Simulation summary

tetragonal Y₅Ni₂Ga (No. 140) | r2SCAN meta-GGA | B0: 62 GPa
triclinic C₁₇H₁₂N₂ (No. 2) | r²SCAN+rVV10 | average Bader volume of C: 9.7 Å3 | average Bader volume of H: 6.8 Å3 | average Bader volume of N: 22.8 Å3
monoclinic NaErO₂ (No. 15) | r²SCAN shifted to the HSE06 gap | principal refractive index at 589 nm (axis close to the bc-plane normal): 1.81 | real part of the refractive index for E ∥ b at 589 nm: 1.84 | RI at 589 nm (8° from the c axis): 1.86
monoclinic BaHgBe₂F₈ (No. 12) | r2SCAN meta-GGA | E_hull: 51 meV per atom | cohesive energy: 4.63 eV/atom | theoretical density: 4.91 g cm⁻³ | formation energy per atom including spin-orbit coupling: -3.194 eV/atom
rhombohedral CsCuCl₂ (No. 166) | r²SCAN+rVV10 | electron band mass: 0.69 m_e
orthorhombic LaYbSe₂S (No. 36) | r2SCAN meta-GGA | mean atomic volume: 26 Å^3/atom
2D heterostructure YOBr/WS₂ | r²SCAN+rVV10 | interlayer binding energy: 13.6 meV Å⁻² | d_int: 3.46 Å | potential step due to the interface dipole: -0.0818 eV
orthorhombic Y₄Cu₃Zn (No. 47) | r2SCAN meta-GGA | imaginary part of the dielectric constant due to interband transitions at 0.5 eV: 62 | imaginary part of the dielectric constant due to interband transitions at 0.75 eV: 45 | imaginary part of the dielectric constant due to interband transitions at 1 eV: 33 | imaginary part of the dielectric constant due to interband transitions at 1.25 eV: 15 | imaginary part of the dielectric constant due to interband transitions at 1.5 eV: 9.2 | imaginary part of the dielectric constant due to interband transitions at 2 eV: 8.4